Calculated properties

Cr4Ti2Si5 [Ibam] | GGA-PBE | unit-cell volume (Z = 4): 560.6 Å³
Y-Pd-In compound Y₃PdIn₂ [P3̄m1] | r2SCAN+SOC | unit-cell volume: 149.8 Å³ | number of atoms in the cell: 6
indium gallium antimonide (InGa₂Sb₃) [Imm2] | GGA-PBEsol | unit-cell volume (12 atoms): 365.8 Å³ | volume per atom: 30.49 Å³
scandium tin oxide (Sc₄Sn₃O₁₂) [P1̄] | r²SCAN | unit-cell volume (19 atoms): 220.4 Å³
MgO2 [Pa-3] | r2SCAN+rVV10 | unit-cell volume (Z = 4): 112.0 Å³
scandium molybdenum fluoride (ScMoF₆) [Fm3̄m] | r²SCAN | unit-cell volume: 534.7 Å³ | number of formula units Z: 4
cobalt nickel silicide (CoNiSi₂) [P2₁] | GGA-PBEsol | unit-cell volume: 86.29 Å³ | number of atoms in the cell: 8
AlAsGaSb [P3m1] | r²SCAN | unit-cell volume: 310.6 Å³ | number of formula units Z: 3 | volume per atom: 25.88 Å³